Simulation summary

compound & symmetry & theory & energy of mixing from HgS and CdS in the F-43m structure [meV/atom] \\
\hline
Cd$_3$HgS$_4$ & P-43m & Stillinger-Weber (force field) & 0.048 \\